Formula  System  Method  Remark  Result
Sb in place of Ge or Si at the interface of NiSi0.5Ge0.5(010) on Si0.5Ge0.5(001)  1.62×10¹⁴ per cm²  r2SCAN  an idealized interface; this method failed its lab check  energy relative to the main interface site (in place of Si, in the first atomic layer of Si0.5Ge0.5) 0.23 eV; energy relative to the main interface site (in place of Ge, in the first atomic layer of Si0.5Ge0.5) 0.00 eV; energy relative to the main interface site (in place of Ge, in the interior of NiSi0.5Ge0.5) 0.55 eV
Co_Ti substitutional defect at the Si(111)/C49-TiSi₂(131) interface  1.3 × 10¹⁴ atoms per square centimeter  HSE06  another sort of site lies lower; a nearly equal site gives another shift; an idealized interface; the same calculation in r2SCAN failed its lab check  energy relative to the main interface site (in place of Ti, in the first atomic layer of C49-TiSi2) 0.00 eV; energy relative to the main interface site (as an interstitial, in the interface) -0.62 eV; energy relative to the main interface site (in place of Ti, in the interior of C49-TiSi2) 1.45 eV
NiSi₀.₅Ge₀.₅(010)//Si₀.₅Ge₀.₅(001) interface, La on Ni site  1.62 × 10¹⁴ atoms per square centimeter  HSE06  another sort of site lies lower; a nearly equal site gives another shift; an idealized interface; the same calculation in r2SCAN failed its lab check  energy relative to the main interface site (in place of Ge, in the second atomic layer of NiSi0.5Ge0.5) -1.11 eV; energy relative to the main interface site (in place of Ni, in the second atomic layer of NiSi0.5Ge0.5) 0.00 eV; energy relative to the main interface site (in place of Ni, in the interior of NiSi0.5Ge0.5) 2.24 eV